First-principles data

orthorhombic Mg2Co4As3P (Amm2) | DFT-r2SCAN (remark: another spin order may be lower) | total magnetic moment per formula unit 2.54 μB
EuCu2Al3 (P6/mmm) | PBEsol+U (remark: other calculations of this phase find no net moment) | total spin moment 7.02 μB per formula unit
monoclinic PtHfS4 (P2/m) | r2SCAN+rVV10 | magnetic moment 0.00 μB per formula unit
orthorhombic BaIn2Te4 (Cccm) | r2SCAN+rVV10 | magnetic moment 0.00 μB/formula unit
monoclinic CoNi3F4Br4 (Cm) | rVV10 (remark: not the ground state) | net moment per formula unit 9.0 μB
Ge2Se5 (C2) | r2SCAN+rVV10 | magnetic moment 0.00 μB per formula unit
monoclinic Cs2AgCu2Fe2TaSe8 (P2) | DFT-r2SCAN | net moment 0.00 μB/formula unit
Sc5MgSi (Cm) | DFT-r2SCAN (remark: the magnetic order is undecided) | net magnetic moment 2.35 μB per formula unit
monoclinic MnHg2Tl2 (C2/m) | DFT-r2SCAN | total spin moment 0.00 μB per formula unit
LaGe3 (R-3m) | DFT-PBEsol | total spin moment 0.00 μB/formula unit
tetragonal Fe2CoNi (I-4m2) | DFT-PBE (remark: another spin order may be lower) | total magnetic moment per formula unit 7.60 μB
orthorhombic SbVCl4I4 (Pmmm) | PBE+D3(BJ) (remark: another spin order may be lower) | total spin moment per formula unit 0.87 μB
monoclinic BiMgVO5 (P21/c) | r2SCAN+U | total magnetization per formula unit 0.00 μB
tetragonal zinc difluoride (I-42d) | DFT-PBE | total spin moment per formula unit 0.00 μB
monoclinic Cu2ZnSnTeSe3 (Cm) | r2SCAN+rVV10 | magnetic moment 0.00 μB per formula unit
Co3Rh2PtNi2 (Cm) | DFT-r2SCAN (remark: another spin order may be lower) | net moment 9.73 μB/formula unit
hexagonal Ta3InC2S2 (P63/mmc) | DFT-r2SCAN | net magnetic moment 0.00 μB/formula unit
Ba2SrCo3O6 (C2) | DFT-r2SCAN (remark: another spin order may be lower) | total moment μ_tot 9.0 μB per formula unit
tetragonal Mn5B3 (I4/mcm) | DFT-r2SCAN | total magnetic moment 8.61 μB/formula unit
tetragonal lithium hexafluoromanganate(IV) (P42/mnm) | r2SCANh | total magnetization per formula unit 3.00 μB
trigonal ZnCr4Se3S (P-31m) | DFT-r2SCAN (remark: the magnetic order is undecided) | magnetic moment 0.00 μB per formula unit
MnF3 (Pm-3m) | DFT-r2SCAN | net magnetic moment 4.0 μB per formula unit
Y3MgN (Pm-3m) | DFT-PBEsol | magnetic moment 0.00 μB per formula unit
HgHfV2O8 (I-4) | r2SCAN+U | total moment μ_tot 0.00 μB per formula unit